Simulation summary

AgMgIn2Te4 [Fmm2] by r2SCAN+rVV10 -> E above hull 90 meV per atom, cohesive energy 2.98 eV per atom, DOS at the Fermi level 0.18 per eV per atom, Sommerfeld constant without mass enhancement 3.44 mJ/(mol K²), ρ 5.31 g/cc, formation enthalpy with spin-orbit coupling -0.434 eV per atom
monoclinic La3Mg2Sb6 [C2/m] by r2SCAN+rVV10 -> E above hull 0.0 meV per atom, cohesive energy 4.02 eV per atom, DOS at the Fermi level 0.13 per eV per atom, Sommerfeld constant without mass enhancement 3.3 mJ/(mol K²), ρ 6.07 g/cc, formation enthalpy with spin-orbit coupling -1.014 eV per atom
trigonal Sc2CoAgSn2 [P3m1] by r²SCAN -> E above hull 39 meV per atom, cohesive energy 4.14 eV per atom, DOS at the Fermi level 0.49 per eV per atom, Sommerfeld constant without mass enhancement 6.96 mJ/(mol K²), ρ 6.82 g/cc, formation enthalpy with spin-orbit coupling -0.450 eV per atom
Li2CaCu2As2 [R-3m] by r²SCAN -> E above hull 0.0 meV per atom, cohesive energy 3.43 eV per atom, DOS at the Fermi level 0.12 per eV per atom, Sommerfeld constant without mass enhancement 1.96 mJ/(mol K²), ρ 4.67 g/cc
TlAc3Se2 [Immm] by r2SCAN+rVV10 -> E above hull 17 meV per atom, cohesive energy 4.83 eV per atom, DOS at the Fermi level 0.27 per eV per atom, Sommerfeld constant without mass enhancement 3.84 mJ/(mol K²), ρ 8.48 g/cc, formation enthalpy with spin-orbit coupling -1.646 eV per atom
K5V3Br12 [P-62m] by r2SCAN+U+rVV10 -> E above hull 8 meV per atom, DOS at the Fermi level 0.41 per eV per atom, Sommerfeld constant without mass enhancement 19.2 mJ/(mol K²), ρ 3.66 g/cc
monoclinic Pd5Pt2In2 [C2/m] by r²SCAN -> E above hull 74 meV per atom, cohesive energy 4.44 eV per atom, DOS at the Fermi level 0.47 per eV per atom, Sommerfeld constant without mass enhancement 10.08 mJ/(mol K²), ρ 13.28 g/cc, formation enthalpy with spin-orbit coupling -0.359 eV per atom
hexagonal UCr6P4 [P-6m2] by r²SCAN -> E above hull 23 meV per atom, cohesive energy 4.18 eV per atom, DOS at the Fermi level 0.40 per eV per atom, Sommerfeld constant without mass enhancement 10.4 mJ/(mol K²), ρ 7.31 g/cc, formation enthalpy with spin-orbit coupling -0.556 eV per atom
MnPd3Cu2 [Cmmm] by r²SCAN -> E above hull 0.0 meV per atom, cohesive energy 4.18 eV per atom, DOS at the Fermi level 0.16 per eV per atom, Sommerfeld constant without mass enhancement 2.22 mJ/(mol K²), ρ 10.1 g/cc
hexagonal GeNb3Se6 [P63/mcm] by r²SCAN -> E above hull 24 meV per atom, cohesive energy 4.72 eV per atom, DOS at the Fermi level 0.34 per eV per atom, Sommerfeld constant without mass enhancement 8.0 mJ/(mol K²), ρ 6.11 g/cc
monoclinic PdCu3Al2 [C2/m] by r²SCAN -> E above hull 108 meV per atom, cohesive energy 4.16 eV per atom, DOS at the Fermi level 0.30 per eV per atom, Sommerfeld constant without mass enhancement 4.26 mJ/(mol K²), ρ 7.47 g/cc
orthorhombic WRhB [Cmcm] by r²SCAN -> E above hull 90 meV per atom, cohesive energy 6.80 eV per atom, DOS at the Fermi level 0.56 per eV per atom, Sommerfeld constant without mass enhancement 3.96 mJ/(mol K²), ρ 14.23 g/cc, formation enthalpy with spin-orbit coupling -0.250 eV per atom